DFT-r2SCAN run on Pd2Ge (space group No. 189), at the lattice parameters of Ni2Ge finished: average DOS within approximately ±0.2 eV of the Fermi level = 0.182 states/eV per atom
MS-B86bl run on D03-ordered AlFe3, uniaxial strain ∥ [110]: +1.5% (remark: doubtful: the cells may differ in a second way, such as a distortion that only some of them made, so their differences needn't come from the stated change) finished: average DOS within approximately ±0.2 eV of the Fermi level = 0.688 states/eV per atom, mean Fermi speed = 3.254 10⁵ m/s, spin polarization P close to the Fermi level = -44.12 %, maximum atom-resolved spin moment = 2.426 μB, energy relative to the unstrained structure = -14.53 meV per atom, stress along the uniaxial loading direction (positive for tension) = -7.518 GPa; vs lab value: unstrained AlFe3 (DO3, Fm-3m): ordered moment = 2.16 μB (for Fe, 298 K, Fe_II site (8 Fe neighbours), spin moment, neutron diffraction)
BLYP run on In2Ru2YC (space group No. 123) finished: average DOS within approximately ±0.2 eV of the Fermi level = 0.562 states/eV per atom
AM05 run on VCo2Pt (space group P4/mmm) finished: average DOS within approximately ±0.2 eV of the Fermi level = 0.719 states/eV per atom, mean Fermi speed = 2.688 10⁵ m/s, spin polarization P close to the Fermi level = -9.40 %, maximum atom-resolved spin moment = 0.448 μB
DFT (LDA) run on Al2Rh2Ca (space group No. 129), (100) face, 4.3 Å thick film finished: average DOS within approximately ±0.2 eV of the Fermi level = 0.621 states/eV per atom
r2SCAN-L run on RuCrTa6 (space group No. 139) finished: average DOS within approximately ±0.2 eV of the Fermi level = 0.649 states/eV per atom
BEEF-vdW run on ordered LaGe0.5Si0.5 (space group No. 38) finished: average DOS within approximately ±0.2 eV of the Fermi level = 0.935 states/eV per atom, mean Fermi speed = 2.874 10⁵ m/s
DFT (LDA) run on Ag5Si (space group No. 38), uniaxial strain ∥ [100]: +3% finished: average DOS within approximately ±0.2 eV of the Fermi level = 0.305 states/eV per atom
rev-vdW-DF2 run on Sn2Al3RuSc3 (space group No. 189) finished: average DOS within approximately ±0.2 eV of the Fermi level = 0.341 states/eV per atom
optPBE-vdW run on CrMnSe4 (space group P2/m) finished: average DOS within approximately ±0.2 eV of the Fermi level = 0.386 states/eV per atom, spin polarization P close to the Fermi level = 61.57 %, maximum atom-resolved spin moment = 3.047 μB
rev-vdW-DF2 run on Bi4Ag2Ba (space group No. 65) (remark: doubtful) finished: average DOS within approximately ±0.2 eV of the Fermi level = 0.470 states/eV per atom
optB88-vdW run on InNiAu2 (space group No. 139) finished: average DOS within approximately ±0.2 eV of the Fermi level = 0.504 states/eV per atom, mean Fermi speed = 7.697 10⁵ m/s
BLYP+U run on AgPdLu2 (space group No. 123), at the lattice parameters of Y2PdAg finished: average DOS within approximately ±0.2 eV of the Fermi level = 0.733 states/eV per atom
DFT-r2SCAN run on RhMnHf2 (space group No. 123), uniaxial strain ∥ [110]: -1.6% finished: average DOS within approximately ±0.2 eV of the Fermi level = 0.245 states/eV per atom, mean Fermi speed = 4.302 10⁵ m/s, energy relative to the unstrained structure = 2.745 meV per atom, stress along the uniaxial loading direction (positive for tension) = -3.384 GPa
DFT-HSE06 run on Ni4RhTa (space group No. 216), (001) biaxial strain, ε = +0.75% finished: average DOS within approximately ±0.2 eV of the Fermi level = 0.628 states/eV per atom, energy relative to the unstrained structure = 1.694 meV per atom, mean in-plane stress σ_∥ (positive = tensile) = 3.041 GPa
TPSS run on GaZnZrCa (space group No. 216) finished: average DOS within approximately ±0.2 eV of the Fermi level = 0.775 states/eV per atom, mean Fermi speed = 3.314 10⁵ m/s
HSE12s run on LaYSeP (space group R3m) finished: average DOS within approximately ±0.2 eV of the Fermi level = 0.312 states/eV per atom, mean Fermi speed = 7.254 10⁵ m/s
SOGGA11 run on Ta5CN4 (space group No. 166), at 1.5 gigapascals finished: average DOS within approximately ±0.2 eV of the Fermi level = 0.351 states/eV per atom
DFT-r2SCAN run on Mo3Zr (space group No. 225), at the lattice parameters of TiMo3 finished: average DOS within approximately ±0.2 eV of the Fermi level = 0.715 states/eV per atom, mean Fermi speed = 6.831 10⁵ m/s, Hill shear modulus = 90.65 GPa, E_Hill = 245.9 GPa, single-crystal elastic constant C11 = 466.4 GPa, single-crystal elastic constant C12 = 194.8 GPa
DFT-PBEsol run on Nb2BAs (space group No. 194), (11-20) face, 6.7 Å thick film finished: average DOS within approximately ±0.2 eV of the Fermi level = 0.631 states/eV per atom
DFT-HSE06 run on Pt2CoW2Si4 (space group No. 156), at the lattice parameters of W2CoNi2Si4 finished: average DOS within approximately ±0.2 eV of the Fermi level = 0.321 states/eV per atom
DFT-HSE06 run on MoV3Si2 (space group No. 42) finished: average DOS within approximately ±0.2 eV of the Fermi level = 0.517 states/eV per atom
DFT-HSE06 run on RuCaBa2O6 (space group No. 225), (110) face, 8.8 Å thick film (remark: not the ground state; doubtful: the run may have ended in a false, metastable or unconverged electronic or spin state) finished: average DOS within approximately ±0.2 eV of the Fermi level = 0.143 states/eV per atom
DFT-PBEsol run on B2 CoGa (space group Pm-3m), at 3 GPa finished: average DOS within approximately ±0.2 eV of the Fermi level = 0.691 states/eV per atom, mean Fermi speed = 2.707 10⁵ m/s, Hill shear modulus = 79.81 GPa, E_Hill = 213.2 GPa, single-crystal elastic constant C11 = 266.8 GPa, single-crystal elastic constant C12 = 191.0 GPa